Bi4Au3AgO8 in R-3m, No. 166; r²SCAN; volume of the unit cell (hexagonal axes) 883.3 Å³; number of atoms in the cell 48
BaSbF5 in Pbcm, No. 57; r2SCAN+rVV10; volume of the unit cell 474.9 Å³; number of atoms in the cell 28
RbMgTeI in P3m1; PET-OMAD-S (machine-learned potential); volume of the unit cell (Z = 1) 157.0 Å³
Cd2Pd5Y in I4/mmm, No. 139; r²SCAN; volume of the unit cell (16 atoms) 274.2 Å³; volume per atom 17.14 Å³
Ba4AsO in Cm, No. 8; r2SCAN+rVV10; volume of the unit cell 535.4 Å³; number of atoms in the cell 12
CsCl-type SrTe in Pm-3m; r²SCAN; volume of the unit cell (Z = 1) 67.81 Å³; volume per atom 33.90 Å³
NiCo2Si6 in Immm, No. 71; LDA; volume of the unit cell (18 atoms) 223.1 Å³
FeAl2O4 in Fd-3m; GGA-PBE; volume of the unit cell 552.9 Å³; number of atoms in the cell 56